Computed values

formula; space group; method; unit-cell volume [Å³]; number of formula units Z
TaNi3Pd3Al; Fmm2; DFT (r2SCAN); 849.6; 8